{"compound": "tetragonal Al8PdSc2", "space_group": "P4/mmm, No. 123", "method": "DFT-r2SCAN", "average Sc Bader charge [e]": 1.28, "average Pd Bader charge [e]": -3.83, "average Al Bader charge [e]": 0.16}
{"compound": "tetragonal Cu2CeKF8", "space_group": "I422, No. 97", "method": "r2SCAN+U", "average K Bader charge [e]": 0.90, "average Ce Bader charge [e]": 2.45, "average Cu Bader charge [e]": 1.35, "average F Bader charge [e]": -0.76}
{"compound": "monoclinic ordered Sr1.5Ca0.5PaP3", "space_group": "C2/m, No. 12", "method": "r2SCAN+rVV10", "average Sr Bader charge [e]": 1.43, "average Ca Bader charge [e]": 1.45, "average Pa Bader charge [e]": 2.02, "average P Bader charge [e]": -1.63}
{"compound": "monoclinic Nb4Zr", "space_group": "C2/m, No. 12", "method": "DFT-r2SCAN", "average Zr Bader charge [e]": 0.76, "average Nb Bader charge [e]": -0.19}
{"compound": "monoclinic ordered Ba0.25Sr0.25Ca0.5", "space_group": "Cm, No. 8", "method": "DFT-r2SCAN", "average Ba Bader charge [e]": 0.48, "average Sr Bader charge [e]": 0.61, "average Ca Bader charge [e]": -0.55}
{"compound": "tetragonal Rh3CrTi4", "space_group": "P4/mmm, No. 123", "method": "DFT-r2SCAN", "average Ti Bader charge [e]": 1.32, "average Cr Bader charge [e]": -0.85, "average Rh Bader charge [e]": -1.48}
{"compound": "CaThBr6", "space_group": "Pmma", "method": "r2SCAN+rVV10", "average Ca Bader charge [e]": 1.58, "average Th Bader charge [e]": 2.46, "average Br Bader charge [e]": -0.67}
{"compound": "monoclinic Ag4Br2Cl2F", "space_group": "C2/m, No. 12", "method": "r2SCAN+rVV10", "average Ag Bader charge [e]": 0.66, "average Br Bader charge [e]": -0.40, "average Cl Bader charge [e]": -0.53, "average F Bader charge [e]": -0.77}
{"compound": "Co3OF5", "space_group": "Pmn21", "method": "r2SCAN+U", "average Co Bader charge [e]": 1.63, "average O Bader charge [e]": -1.06, "average F Bader charge [e]": -0.77}
{"compound": "triclinic Ta2LaSrO3N3", "space_group": "P1, No. 1", "method": "DFT-r2SCAN", "average Sr Bader charge [e]": 1.58, "average La Bader charge [e]": 2.06, "average Ta Bader charge [e]": 2.75, "average O Bader charge [e]": -1.37, "average N Bader charge [e]": -1.67}
{"compound": "CrV3(PO4)6", "space_group": "R3", "method": "r2SCAN+U", "average Cr Bader charge [e]": 2.06, "average V Bader charge [e]": 2.51, "average P Bader charge [e]": 3.91, "average O Bader charge [e]": -1.38}
{"compound": "orthorhombic Cu2OF2", "space_group": "Fddd, No. 70", "method": "r2SCAN+U", "average Cu Bader charge [e]": 1.30, "average O Bader charge [e]": -1.15, "average F Bader charge [e]": -0.72}